DFT results

crystal & symmetry & case & method & remark & result \\
\hline
orthorhombic GaAlSe$_{3}$ (gallium aluminum selenide) & Cmc2$_{1}$ & +2% [001] uniaxial strain, lateral dimensions fixed & HSE06+D3(BJ) & - & theoretical E$_{g}$^dir 1.721 eV \\
monoclinic Y$_{8}$RuAg$_{2}$ intermetallic & C2/m & - & r²SCAN & - & electronic DOS at the Fermi energy 0.67 per eV per atom \\
amorphous Al$_{40}$O$_{60}$ & - & C$_\text{Al}$ defect, arithmetic mean over sites & HSE06 & this method failed its lab check; a learned potential made the glass & (0/+1) donor level above the valence band 4.08 eV; (0/+1) donor level below the conduction band 1.39 eV; (-1/0) acceptor level above the valence band 3.19 eV; (-1/0) acceptor level below the conduction band 2.28 eV; (-1/+1) transition level above the valence band 3.63 eV; (-1/+1) transition level below the conduction band 1.83 eV \\
stannite CdAg$_{2}$GeSe$_{4}$ & I-42m & - & r2SCAN+rVV10 & - & ρ$_{calc}$ 5.71 g/cc; ΔE vs. competing phases 20 meV atom⁻¹; cohesive energy of the solid 3.14 eV atom⁻¹ \\
orthorhombic Sc$_{2}$Rh$_{2}$In intermetallic & Immm & - & r²SCAN & - & average partial charge on scandium by Bader partitioning 1.56 e; average partial charge on rhodium by Bader partitioning -1.52 e; average partial charge on indium by Bader partitioning -0.07 e \\
amorphous Ge$_{41}$Te$_{20}$Se$_{17}$S$_{22}$ & - & - & r2SCAN with HSE06's shift & a learned potential made the glass; this method failed a lab check: Tauc gap, between like materials & theoretical Tauc gap 0.980 eV \\
ZrTi2Ni2Pd2As4 & Pm & - & r²SCAN & - & ω$_{p}$ 0.87 eV; r.m.s. Fermi speed 1.97 ×10⁵ m/s; resistivity–mean free path product (ρλ) 134 ×10⁻¹⁶ Ω m²; minimum plasma frequency 0.64 eV; largest principal plasma frequency 1.07 eV; resistivity scaling figure of merit ρλ for the best axis 86.7 ×10⁻¹⁶ Ω m² \\
Ba10Sr6Ca & P-31m & - & r²SCAN & - & number of 5p electrons per barium atom in filled states 6.0; normalized first moment of the occupied Ba 5p projected density of states about E$_{F}$ -14.70 eV \\
triclinic calcium manganese pyrophosphate & P-1 & - & r2SCAN+U shifted to the HSE06 gap & - & refractive index in the long-wavelength limit 1.67; ε$_{inf}$ 2.80; optical constant n at 589 nm 1.69; birefringence in the long-wavelength limit 0.021; Δn at 589 nm 0.021; Abbe number (ν$_{d}$) 71 \\
cubic VAg$_{3}$ intermetallic & Pm-3m & - & PET-OMat-S (machine-learned potential) & - & mean atomic volume 17.6 Å³/atom \\
BaMgSi & Pnma & - & r2SCAN+SOC & The undoped crystal's own electrons and holes change the coefficient by 10 μV/K or more up to 10¹⁸ per cm³ at 300 K, up to 10¹⁹ at 600 K and up to 10²⁰ at 900 K, and the second set's often at heavier doping and lower temperature too. Those values hang on the gap, and on giving electrons and holes the same relaxation time. r2SCAN usually makes a gap too narrow. HSE06 gives these bands a gap of 0.37 eV & intrinsic c-axis thermopower at 300 K 321 μV/K; intrinsic c-axis thermopower at 600 K 159 μV/K; intrinsic c-axis thermopower at 900 K 84 μV/K \\
monoclinic Rb$_{2}$La$_{2}$PaS$_{6}$ (rubidium lanthanum protactinium sulfide) & C2/m & - & r2SCAN+rVV10 & - & J$_{s}$ 0.033 T \\
orthorhombic Ti$_{3}$Nb$_{2}$Mo$_{3}$ intermetallic & Immm & - & r²SCAN & - & bulk modulus 167 GPa \\
orthorhombic Ba$_{2}$OF$_{2}$ & Ibam & - & r2SCAN shifted to the HSE06 gap & - & real part of the refractive index for E ∥ a at 589 nm 1.62; index of refraction for b-polarized light (589 nm) 1.65; RI at 589 nm (along c) 1.66 \\
Y4CAsSe2 & P2/m & - & r²SCAN & - & electronic DOS at the Fermi energy 0.24 per eV per atom \\
Pb0.109Mg0.891S & Fm-3m & random alloy & r2SCAN+rVV10 & - & mixing energy per atom (ΔE$_{mix}$) 46.6 meV atom⁻¹; interaction parameter of mixing Ω$_{mix}$ 0.959 eV per shared site; ρ$_{calc}$ 3.42 g/cc; relative volume deviation from Vegard's law 1.1 % \\
WMoS4 & Cmm2 & Mo vacancy & r2SCAN+rVV10 with HSE06 band edges & further charges may be stable & (-1/0) acceptor level above the valence band 0.40 eV; (-1/0) acceptor level below the conduction band 1.13 eV; (-2/-1) double acceptor level above the valence band 0.89 eV; (-2/-1) double acceptor level below the conduction band 0.64 eV; (-3/-2) triple acceptor level above the valence band 1.38 eV; (-3/-2) triple acceptor level below the conduction band 0.16 eV \\
trigonal Mo$_{3}$Te$_{2}$S$_{4}$ & P3m1 & - & r2SCAN+rVV10 & - & perceptual lightness L* 70; CIELAB a* 0.00; CIELAB b* -6; C* value in CIELAB color space 6 \\
monoclinic Pt$_{7}$Ga$_{3}$ intermetallic & C2/m & - & r²SCAN & - & interband ε$_{2}$ at 3 eV 14; interband ε$_{2}$ at 5 eV 7.5 \\
triclinic AgZn$_{3}$GaS$_{5}$ (silver zinc gallium sulfide) & P1 & - & r²SCAN & - & largest linear electro-optic coefficient 2.52 pm/V; largest product of the cubed refractive index and the Pockels coefficient 35.0 pm/V; largest n³r divided by the dielectric constant along the field 3.95 pm/V \\
PbUO2(SeO3)2 & Pmc21 & N on O's site, site 4c at 0.35 0.35 0.61, in the growth that favours it most & r2SCAN with HSE06 band edges & - & formation energy for E$_{F}$ in the middle of the band gap 3.84 eV \\
tetragonal Mg$_{2}$ZnIn intermetallic & P4/mmm & (100) surface plane, a half layer of Mg termination above ZnIn & r²SCAN & - & outward displacement of the outermost Mg atoms relative to the slab centre -0.12 Å \\
orthorhombic MoScSbO$_{6}$ & Pna2$_{1}$ & - & r2SCAN+rVV10 & - & E$_{form}$ -2.40 eV atom⁻¹ \\
orthorhombic BiCuPdS$_{3}$ (bismuth copper palladium sulfide) & P2$_{1}$2$_{1}$2$_{1}$ & (010) surface plane, BiCuPdS$_{3}$ termination above BiCuPdS$_{3}$, pattern: 2 of 2 that end so, from the bulk band edges & r²SCAN & - & E$_{vac}$ − E$_{CBM}$ 4.69 eV \\
hexagonal lithium iodide & - & - & r2SCAN+rVV10 & - & electron DOS effective mass 0.35 m_0; conduction band effective density of states N$_{c}$ at 300 K 5.2e+18 cm⁻³; energy separation to the next conduction band 1.07 eV; m$_{h}$* 1.9 m_0; m*$_{DOS}$,h 3.0 m_0; hole effective density of states (Nv) at 300 K 1.3e+20 cm⁻³ \\
Bi(0001) on BaF2(111) (fluorite structure) & - & - & r2SCAN+rVV10 & this method failed a lab check: a work of adhesion's change between two substrates & W$_{sep}$ 0.21 J/m²; work of adhesion W$_{ad}$ (at most 2γ_metal) 0.21 J/m²; wetting angle 108 deg \\
monoclinic BaNiIn intermetallic & P2$_{1}$/m & - & r2SCAN+rVV10 & - & interband ε$_{2}$ at 0.5 eV 51; interband ε$_{2}$ at 0.75 eV 39; interband ε$_{2}$ at 1 eV 25; interband ε$_{2}$ at 1.25 eV 19; interband ε$_{2}$ at 1.5 eV 16; interband ε$_{2}$ at 2 eV 14 \\
orthorhombic RbAgThSe$_{3}$ (rubidium silver thorium selenide) & Cmcm & - & r2SCAN+rVV10 & - & a-axis hole mass m$_{h}$,a 0.43 m_0; hole effective mass along the c axis 1.6 m_0; hole effective mass along b 11 m_0 \\
tetragonal NbCoIrGa intermetallic & I-4m2 & - & r²SCAN & - & elastic tensor component C$_{11}$ 297 GPa; elastic tensor component C$_{12}$ 226 GPa; elastic tensor component C$_{13}$ 186 GPa; elastic tensor component C$_{33}$ 386 GPa; elastic tensor component C$_{44}$ 86.6 GPa; elastic tensor component C$_{66}$ 172 GPa \\
CuIn$_{x}$Ga$_{1-x}$Se$_{2}$ (x = 0.875) & I-42d & random-alloy phase & HSE06 & - & theoretical E$_{g}$ (with SOC) 0.78 eV; theoretical bandgap bowing coefficient b 0.04 eV \\
rhombohedral Ca$_{4}$Ag$_{2}$AuZn intermetallic & R-3m & - & r²SCAN & - & N_3d(E$_{F}$) of Ca in states/(eV·Ca atom) 0.73; N_4d(E$_{F}$) of Ag in states/(eV·Ag atom) 0.036; N_5d(E$_{F}$) of Au in states/(eV·Au atom) 0.050; N_3d(E$_{F}$) of Zn in states/(eV·Zn atom) 0.005 \\
monoclinic Au$_{5}$Ga$_{2}$Ge$_{2}$ (gold gallium germanide) & C2/m & - & r²SCAN & - & product of resistivity and electron mean free path along the least favourable axis 16.4 ×10⁻¹⁶ Ω m² \\